First-principles data

Formula; Space group; Method; DOS effective mass md* of the conduction band [m_e]; Conduction band effective density of states Nc at 300 K [cm⁻³]; Energy distance from the lowest conduction band to the next [eV]; mh* (DOS) [m_e]; Effective density of states at the valence band edge at 300 K [cm⁻³]; Energy separation ΔE to the next valence band [eV]
SiO2; Cm; r2SCAN; 0.67; 1.4e+19; 1.53; 24; 3e+21; 0.02